TaAsS [#14]
functional: SevenNet-0 (machine-learned potential)
remark: doubtful: it relaxed to a cell whose proportions differ from the given one's by over 8%
lowest Γ-point phonon frequency excluding acoustic modes (imaginary reported as negative): 23.84 1/cm

Cs2SiS3 [#12], ε_[010] = -2.25%, uniaxial
functional: DFT-PBEsol
lowest Γ-point phonon frequency excluding acoustic modes (imaginary reported as negative): 29.68 1/cm
ε_∞ (isotropic average): 3.660
direction-averaged n(0): 1.913

AgAlO2 [P63/mmc], +3% uniaxial strain along [0001]
functional: DFT-r2SCAN
lowest Γ-point phonon frequency excluding acoustic modes (imaginary reported as negative): 57.96 1/cm
ε_∞ (isotropic average): 5.473
direction-averaged n(0): 2.340
birefringence (n_e − n_o): 0.011

Pt2ZrTiS4Se4 [#12], same cell size and shape as Hf2ZrTiS4Se4
functional: rVV10
lowest Γ-point phonon frequency excluding acoustic modes (imaginary reported as negative): -131.7 1/cm

TiSn2Se6 [#12]
functional: rVV10
lowest Γ-point phonon frequency excluding acoustic modes (imaginary reported as negative): -92.26 1/cm

BaAg2Si2 [#139]
functional: DFT (LDA)
lowest Γ-point phonon frequency excluding acoustic modes (imaginary reported as negative): 74.81 1/cm

AlBiO3 [#12], +2% (001) biaxial strain, out-of-plane dimension fixed
functional: SevenNet-0 (machine-learned potential)
lowest Γ-point phonon frequency excluding acoustic modes (imaginary reported as negative): 62.70 1/cm

ordered GeAs0.25P0.75 [#107], at 6 GPa
functional: MACE-MPA-0 (machine-learned potential)
lowest Γ-point phonon frequency excluding acoustic modes (imaginary reported as negative): 80.98 1/cm